Calculated properties

With r²SCAN, we obtain for RhPtZn6 (#69) an energy above hull of 98 meV/atom, a cohesive energy of 2.81 eV/atom, a states at Fermi level of 0.32 per eV per atom, an unenhanced Sommerfeld coefficient of 6.00 mJ/(mol K²), a density of 10.28 g/cm³ and a formation energy with spin-orbit coupling of -0.306 eV/atom.

With r²SCAN, we obtain for LaRhPdGe2 (#129) an energy above hull of 15 meV/atom, a cohesive energy of 5.16 eV/atom, a states at Fermi level of 0.57 per eV per atom, an unenhanced Sommerfeld coefficient of 6.70 mJ/(mol K²) and a density of 8.58 g/cm³.

With r²SCAN, we obtain for Pd3Ga (#63) an energy above hull of 20 meV/atom, a cohesive energy of 4.27 eV/atom, a states at Fermi level of 0.41 per eV per atom, an unenhanced Sommerfeld coefficient of 3.88 mJ/(mol K²) and a density of 10.95 g/cm³.

With r²SCAN, we obtain for Zr2Co3Ga4 (#69) an energy above hull of 112 meV/atom, a cohesive energy of 4.45 eV/atom, a states at Fermi level of 0.59 per eV per atom, an unenhanced Sommerfeld coefficient of 12.60 mJ/(mol K²) and a density of 7.95 g/cm³.

With r2SCAN+rVV10, we obtain for MnPS4 (#12) an energy above hull of 85 meV/atom, a cohesive energy of 3.69 eV/atom, a states at Fermi level of 0.13 per eV per atom, an unenhanced Sommerfeld coefficient of 1.80 mJ/(mol K²) and a density of 3.31 g/cm³.

With r²SCAN, we obtain for NbNiRhCu (#119) an energy above hull of 0.0 meV/atom, a cohesive energy of 5.41 eV/atom, a states at Fermi level of 0.47 per eV per atom, an unenhanced Sommerfeld coefficient of 4.40 mJ/(mol K²) and a density of 9.93 g/cm³.

Calculations on TaRuTe4 (Pmn21) with r2SCAN+rVV10 yield an energy above hull of 26 meV/atom, a cohesive energy of 4.57 eV/atom, a states at Fermi level of 0.45 per eV per atom, an unenhanced Sommerfeld coefficient of 6.36 mJ/(mol K²), a density of 8.45 g/cm³ and a formation energy with spin-orbit coupling of -0.394 eV/atom.

With r2SCAN+rVV10, we obtain for RbPtBi (C2/m) an energy above hull of 0.0 meV/atom, a cohesive energy of 3.54 eV/atom, a states at Fermi level of 0.39 per eV per atom, an unenhanced Sommerfeld coefficient of 2.79 mJ/(mol K²), a density of 8.59 g/cm³ and a formation energy with spin-orbit coupling of -0.323 eV/atom.

Calculations on Rb4Zn7As7 (Cmcm) with r2SCAN+rVV10 yield an energy above hull of 12 meV/atom, a cohesive energy of 2.48 eV/atom, a states at Fermi level of 0.10 per eV per atom, an unenhanced Sommerfeld coefficient of 4.1 mJ/(mol K²) and a density of 4.93 g/cm³.

With r²SCAN, we obtain for Rh6BSb2 (C2/m) an energy above hull of 0.0 meV/atom, a cohesive energy of 5.23 eV/atom, a states at Fermi level of 0.70 per eV per atom, an unenhanced Sommerfeld coefficient of 14.85 mJ/(mol K²), a density of 11.09 g/cm³ and a formation energy with spin-orbit coupling of -0.348 eV/atom.

Calculations on Ag2SnBi (#57) with r2SCAN+rVV10 yield an energy above hull of 97 meV/atom, a cohesive energy of 2.99 eV/atom, a states at Fermi level of 0.35 per eV per atom, an unenhanced Sommerfeld coefficient of 3.28 mJ/(mol K²), a density of 9.43 g/cm³ and a formation energy with spin-orbit coupling of 0.102 eV/atom.

Calculations on Ni12GeB5 (#71) with r²SCAN yield an energy above hull of 35 meV/atom, a cohesive energy of 5.29 eV/atom, a states at Fermi level of 0.51 per eV per atom, an unenhanced Sommerfeld coefficient of 21.8 mJ/(mol K²) and a density of 8.35 g/cm³.

Calculations on SrCa2Mg3 (P4/mmm) with r²SCAN yield an energy above hull of 34 meV/atom, a cohesive energy of 1.92 eV/atom, a states at Fermi level of 0.85 per eV per atom, an unenhanced Sommerfeld coefficient of 11.94 mJ/(mol K²) and a density of 2.01 g/cm³.

With r²SCAN, we obtain for Pd3RhTe6 (#146) an energy above hull of 65 meV/atom, a cohesive energy of 3.46 eV/atom, a states at Fermi level of 0.56 per eV per atom, an unenhanced Sommerfeld coefficient of 13.1 mJ/(mol K²), a density of 8.05 g/cm³ and a formation energy with spin-orbit coupling of -0.324 eV/atom.

With r²SCAN, we obtain for BaFeSi3 (#107) an energy above hull of 291 meV/atom, a cohesive energy of 4.24 eV/atom, a states at Fermi level of 0.53 per eV per atom, an unenhanced Sommerfeld coefficient of 6.25 mJ/(mol K²) and a density of 4.80 g/cm³.

Calculations on Fe10GaAl5 (#97) with r²SCAN yield an energy above hull of 133 meV/atom, a cohesive energy of 4.30 eV/atom, a states at Fermi level of 0.45 per eV per atom, an unenhanced Sommerfeld coefficient of 16.8 mJ/(mol K²) and a density of 6.27 g/cm³.